First-principles data

CoMnS4 in P2_1/c, #14
functional: r²SCAN
DOS(EF): 0.19 per eV per atom

BaCa2Zn2 in P2_1/m, #11
functional: r²SCAN
DOS(EF): 0.86 per eV per atom

Ag2ZnAl3 in P4/mmm, #123
functional: r²SCAN
DOS(EF): 0.29 per eV per atom

CsCa(CO3)2 in C2/c, #15
functional: r²SCAN
DOS(EF): 0.52 per eV per atom

HfPtAl2 in Cmcm, #63
functional: r²SCAN
DOS(EF): 0.31 per eV per atom

Hf2CuB2 in Cmmm, #65
functional: r²SCAN
DOS(EF): 0.35 per eV per atom

Zr6AgZn5 in Immm, #71
functional: r²SCAN
DOS(EF): 0.58 per eV per atom

La2Zr3Si4 in P2_1/c, #14
functional: r²SCAN
DOS(EF): 0.67 per eV per atom

YMgGa in P63/mmc
functional: r²SCAN
DOS(EF): 0.16 per eV per atom

Y2Ga2Al3 in C2/m, #12
functional: r²SCAN
DOS(EF): 0.40 per eV per atom

Bi3As in Pmm2, #25
functional: r2SCAN+rVV10
DOS(EF): 0.079 per eV per atom

IrOCl3 in P42/mnm
functional: r2SCAN+rVV10
DOS(EF): 0.49 per eV per atom

La2GaGe in P2_1/m, #11
functional: r²SCAN
DOS(EF): 0.35 per eV per atom

Li4SrIn8 in I4/mmm, #139
functional: r²SCAN
DOS(EF): 0.31 per eV per atom

HfVPd6 in P4/mmm, #123
functional: r²SCAN
DOS(EF): 0.29 per eV per atom

Ba2PdCuSn4 in Amm2, #38
functional: r²SCAN
DOS(EF): 0.42 per eV per atom